First-principles data

IrCrFeO6 (P-31c); r²SCAN+U; E_form -1.5 eV atom⁻¹
luzonite-type In0.25Ga0.75P (P-43m); WC; E_form -0.3 eV atom⁻¹